DFT results

Formula & Space group & Functional & Direct absorption edge (α = 1 μm⁻¹) [eV] & Calculated optical absorption onset relative to E$_{g}$ [eV] & Direct absorption edge (α = 10 μm⁻¹) [eV] & Absorption coefficient at 589 nm from direct transitions [per μm] & η$_{max}$ of an ideal 0.5 μm thick solar cell (direct transitions only) [%] \\
\hline
Bi$_{2}$CuTaO$_{6}$ & P2$_{1}$/c, #14 & r²SCAN shifted to the HSE06 gap & 3.06 & 0.35 & 3.43 & 0.00 & 3.8 \\